DFT results

* KAgC2 [P4/mmm]: self-consistent phonons (a learned potential corrected by r2SCAN, on DFT's structure as the potential relaxed it when warm) minimum T with no imaginary phonon modes (SCPH + r²SCAN-corrected MLIP) 0.0 K, SCPH static frequency of the lowest cell-doubling phonon at 300 K with an r2SCAN-corrected MLIP 25 1/cm, static ω(Γ) of the lowest optical branch at T = 300 K (SCPH, ML potential corrected to r2SCAN) 64 1/cm, static ω of the lowest optical phonon at Γ (if polar, T = 300 K, SCPH, r²SCAN-corrected ML potential) 64 1/cm, lowest static phonon frequency in the supercell at 300 K (SCPH, r2SCAN-corrected potential) 17 1/cm, SCPH vibrational entropy S_vib at 300 K (r2SCAN-corrected potential) 125.2 J/(mol K)
* calcium nickel nitride (CaNiN) [P4/mmm, tetragonal], at: M: r2SCAN, harmonic upper bound over lower bound of the lowest forbidden phonon frequency range (DFT-r2SCAN, 1 if there is none) 1.89, r2SCAN-calculated energy of zero-point motion 59.0 meV atom⁻¹, r2SCAN vibrational entropy at 298 K 67.8 J/(mol K), DFT-r2SCAN lowest phonon wavenumber at q = M (negative for an imaginary mode) 113 1/cm